Calculated properties

Am2MnRaS5 (#140) by r2SCAN meta-GGA -> ΔEf -1.88 eV per atom
Ba2O12Os3Pb (#8) by HSE06 hybrid DFT -> calculated minimum direct energy gap 0.58 eV